Compound; Space group; System; Theory; Remark; Result
trigonal tripotassium sodium diselenate; -; electrons; HSE06 + SOC; -; "max. power factor/τ (T = 300 K) 3.0 ×10¹⁰ W/(m K² s); max. power factor/τ (T = 600 K) 8.3 ×10¹⁰ W/(m K² s); max. power factor/τ (T = 900 K) 15 ×10¹⁰ W/(m K² s)"
GaBNP; P3m1; (11-20) face, 9.5 Å slab; r²SCAN+D4; -; conduction band minimum below the vacuum level 3.76 eV
ordered W0.75Mo0.25Te2; P-6m2; -; r²SCAN+rVV10; -; "in-plane electron effective mass m*_ab 0.54 mₑ; c-axis electron effective mass 1.3 mₑ"
diamond-structured C(111)/Pb(001) interface; -; -; r²SCAN+rVV10 with HSE06 band edges; -; barrier height Φ_Bn 3.86 eV
Cu2InGaTe4; I-42m; -; MACE-MPA-0 (machine-learned potential); -; lowest zone-centre optic mode frequency (negative when imaginary) 49.62 cm⁻¹
ZrTaAsS; P3m1; (10-10) face; r²SCAN+rVV10; -; surface energy σ 2.05 J m⁻²
YWN3; C2/c; substitutional O on the N site (O_N), Wyckoff site 8f, x = 0.13, y = 0.24, z = 0.15; HSE06; further charges may be stable; "charge-state transition level (0/1+) referenced to the VBM 2.82 eV; donor ionization energy (0/1+) 0.56 eV"
MgCdSe2; P-4m2; (001) surface, ending in half a plane of Cd over Se; r²SCAN+rVV10; -; scalar surface stress ½ Tr f (positive if tensile) -0.1 N/m
CaLa2Pt; R3m; -; r2SCAN; -; "3d-projected local density of states at the Fermi level per eV per calcium atom 0.43; 5d-projected local density of states at the Fermi level per eV per lanthanum atom 0.80; 4f-projected local density of states at the Fermi level per eV per lanthanum atom 0.073; 5d-projected local density of states at the Fermi level per eV per platinum atom 0.056"
BiAlS2; C2/c; (100) face, terminated by a half layer of Bi over S; r2SCAN; -; E_vac − E_F 3.60 eV
Rh2Pt3; I4/mmm; (110) face, 3.9 Å slab; r2SCAN; doubtful; D(E) averaged from about 0.2 eV below to about 0.2 eV above E_F 1.478 states/eV per atom
Ca2RhSi2; C2/m; -; r2SCAN; -; "3d-projected local density of states at the Fermi level per eV per calcium atom 0.28; 4d-projected local density of states at the Fermi level per eV per rhodium atom 0.40; 3p-projected local density of states at the Fermi level per eV per silicon atom 0.36"